r2SCAN gives BaBiGaO4 [P21/m] a phonon contribution to the entropy (T = 50 K) of 30.8 J/(mol K), a phonon contribution to the entropy (T = 100 K) of 74.9 J/(mol K), a phonon contribution to the entropy (T = 200 K) of 144.9 J/(mol K), a phonon contribution to the entropy (T = 298 K) of 198.1 J/(mol K), a phonon contribution to the entropy (T = 600 K) of 307.3 J/(mol K) and a phonon contribution to the entropy (T = 1000 K) of 392.7 J/(mol K).

r2SCAN+rVV10 predicts that Ag2CdSiTe2Se2 [#42] has a phonon contribution to the entropy (T = 50 K) of 79.2 J/(mol K), a phonon contribution to the entropy (T = 100 K) of 162.4 J/(mol K), a phonon contribution to the entropy (T = 200 K) of 276.0 J/(mol K), a phonon contribution to the entropy (T = 298 K) of 349.6 J/(mol K), a phonon contribution to the entropy (T = 600 K) of 485.6 J/(mol K) and a phonon contribution to the entropy (T = 1000 K) of 586.4 J/(mol K).

r2SCAN gives Y4Ti3GeO14 [R-3m] a phonon contribution to the entropy (T = 50 K) of 31 J/(mol K), a phonon contribution to the entropy (T = 100 K) of 106 J/(mol K), a phonon contribution to the entropy (T = 200 K) of 275 J/(mol K), a phonon contribution to the entropy (T = 298 K) of 427 J/(mol K), a phonon contribution to the entropy (T = 600 K) of 757 J/(mol K) and a phonon contribution to the entropy (T = 1000 K) of 1023 J/(mol K).

r2SCAN predicts that MgZn2WO6 [R3] has a phonon contribution to the entropy (T = 50 K) of 16 J/(mol K), a phonon contribution to the entropy (T = 100 K) of 53 J/(mol K), a phonon contribution to the entropy (T = 200 K) of 133 J/(mol K), a phonon contribution to the entropy (T = 298 K) of 201 J/(mol K), a phonon contribution to the entropy (T = 600 K) of 351 J/(mol K) and a phonon contribution to the entropy (T = 1000 K) of 472 J/(mol K).

r2SCAN+U gives Sr2FeF7 [#14] a phonon contribution to the entropy (T = 50 K) of 18 J/(mol K), a phonon contribution to the entropy (T = 100 K) of 67 J/(mol K), a phonon contribution to the entropy (T = 200 K) of 171 J/(mol K), a phonon contribution to the entropy (T = 298 K) of 252 J/(mol K), a phonon contribution to the entropy (T = 600 K) of 413 J/(mol K) and a phonon contribution to the entropy (T = 1000 K) of 538 J/(mol K).

r2SCAN+rVV10 predicts that orthorhombic PdSe2 [Pbca] has a phonon contribution to the entropy (T = 50 K) of 15.3 J/(mol K), a phonon contribution to the entropy (T = 100 K) of 40.8 J/(mol K), a phonon contribution to the entropy (T = 200 K) of 81.3 J/(mol K), a phonon contribution to the entropy (T = 298 K) of 108.6 J/(mol K), a phonon contribution to the entropy (T = 600 K) of 159.3 J/(mol K) and a phonon contribution to the entropy (T = 1000 K) of 197.4 J/(mol K).

r2SCAN+rVV10 predicts that Ge2P2S6 [Pc] has a phonon contribution to the entropy (T = 50 K) of 37 J/(mol K), a phonon contribution to the entropy (T = 100 K) of 101 J/(mol K), a phonon contribution to the entropy (T = 200 K) of 210 J/(mol K), a phonon contribution to the entropy (T = 298 K) of 291 J/(mol K), a phonon contribution to the entropy (T = 600 K) of 451 J/(mol K) and a phonon contribution to the entropy (T = 1000 K) of 575 J/(mol K).

r2SCAN gives W3Mo [#71] a phonon contribution to the entropy (T = 50 K) of 7.2 J/(mol K), a phonon contribution to the entropy (T = 100 K) of 35.6 J/(mol K), a phonon contribution to the entropy (T = 200 K) of 88.4 J/(mol K), a phonon contribution to the entropy (T = 298 K) of 124.8 J/(mol K), a phonon contribution to the entropy (T = 600 K) of 192.0 J/(mol K) and a phonon contribution to the entropy (T = 1000 K) of 242.4 J/(mol K).

r2SCAN predicts that CaGe(SO4)3 [#161] has a phonon contribution to the entropy (T = 50 K) of 20 J/(mol K), a phonon contribution to the entropy (T = 100 K) of 73 J/(mol K), a phonon contribution to the entropy (T = 200 K) of 182 J/(mol K), a phonon contribution to the entropy (T = 298 K) of 277 J/(mol K), a phonon contribution to the entropy (T = 600 K) of 498 J/(mol K) and a phonon contribution to the entropy (T = 1000 K) of 694 J/(mol K).

r2SCAN gives CrB-type SrGe a phonon contribution to the entropy (T = 50 K) of 10.2 J/(mol K), a phonon contribution to the entropy (T = 100 K) of 31.6 J/(mol K), a phonon contribution to the entropy (T = 200 K) of 61.8 J/(mol K), a phonon contribution to the entropy (T = 298 K) of 80.8 J/(mol K), a phonon contribution to the entropy (T = 600 K) of 115.2 J/(mol K) and a phonon contribution to the entropy (T = 1000 K) of 140.4 J/(mol K).

r2SCAN+rVV10 gives LuSBr [Pmmn] a phonon contribution to the entropy (T = 50 K) of 18.3 J/(mol K), a phonon contribution to the entropy (T = 100 K) of 45.3 J/(mol K), a phonon contribution to the entropy (T = 200 K) of 86.1 J/(mol K), a phonon contribution to the entropy (T = 298 K) of 113.4 J/(mol K), a phonon contribution to the entropy (T = 600 K) of 164.1 J/(mol K) and a phonon contribution to the entropy (T = 1000 K) of 201.9 J/(mol K).

r2SCAN+U gives Ba3Fe2NbO9 [P-3m1] a phonon contribution to the entropy (T = 50 K) of 20 J/(mol K), a phonon contribution to the entropy (T = 100 K) of 86 J/(mol K), a phonon contribution to the entropy (T = 200 K) of 230 J/(mol K), a phonon contribution to the entropy (T = 298 K) of 345 J/(mol K), a phonon contribution to the entropy (T = 600 K) of 584 J/(mol K) and a phonon contribution to the entropy (T = 1000 K) of 770 J/(mol K).

r2SCAN gives Li3As [#194] a phonon contribution to the entropy (T = 50 K) of 6.0 J/(mol K), a phonon contribution to the entropy (T = 100 K) of 24.0 J/(mol K), a phonon contribution to the entropy (T = 200 K) of 63.2 J/(mol K), a phonon contribution to the entropy (T = 298 K) of 94.8 J/(mol K), a phonon contribution to the entropy (T = 600 K) of 158.8 J/(mol K) and a phonon contribution to the entropy (T = 1000 K) of 208.4 J/(mol K).

r2SCAN+rVV10 predicts that Ag2GaAlTe4 [#82] has a phonon contribution to the entropy (T = 50 K) of 71.2 J/(mol K), a phonon contribution to the entropy (T = 100 K) of 154.4 J/(mol K), a phonon contribution to the entropy (T = 200 K) of 269.6 J/(mol K), a phonon contribution to the entropy (T = 298 K) of 344.0 J/(mol K), a phonon contribution to the entropy (T = 600 K) of 480.0 J/(mol K) and a phonon contribution to the entropy (T = 1000 K) of 581.6 J/(mol K).

r2SCAN gives Y2Ru2Al [#71] a phonon contribution to the entropy (T = 50 K) of 22.0 J/(mol K), a phonon contribution to the entropy (T = 100 K) of 67.5 J/(mol K), a phonon contribution to the entropy (T = 200 K) of 137.0 J/(mol K), a phonon contribution to the entropy (T = 298 K) of 183.5 J/(mol K), a phonon contribution to the entropy (T = 600 K) of 268.0 J/(mol K) and a phonon contribution to the entropy (T = 1000 K) of 331.5 J/(mol K).

r2SCAN predicts that Mg5Pt10Si16 [#216] has a phonon contribution to the entropy (T = 50 K) of 78 J/(mol K), a phonon contribution to the entropy (T = 100 K) of 260 J/(mol K), a phonon contribution to the entropy (T = 200 K) of 604 J/(mol K), a phonon contribution to the entropy (T = 298 K) of 862 J/(mol K), a phonon contribution to the entropy (T = 600 K) of 1367 J/(mol K) and a phonon contribution to the entropy (T = 1000 K) of 1755 J/(mol K).